Simulation summary

When InSb4S7 [#164] is calculated with MS2 (remark: doubtful: it includes the strain energy of another functional's geometry), the E_f is -0.2 eV/atom.
We ran r²SCAN on Y12Ni5Bi [Immm] and found that its E_f is -0.4 eV/atom.
We ran HSE on CoFe2 [#65] and found that its E_f is -0.3 eV/atom.
We ran r²SCAN on Ti2Zr3Ge3 [#193] and found that its E_f is -0.9 eV/atom.
When Cu3NiO5 [C2/c] is calculated with HSE, the E_f is -0.6 eV/atom.
When K4TlLa3S8 [R-3m] is calculated with r²SCAN+rVV10, the E_f is -1.8 eV/atom.
When ordered Sn0.5Ge0.5As [#122] is calculated with PET-OMAD-S (machine-learned potential) (remark: doubtful: it relaxed to a cell whose proportions differ from the given one's by over 8%), the E_f is 0.1 eV/atom.
We ran r²SCAN+U on PuNa2KI6 [#146] and found that its E_f is -1.5 eV/atom.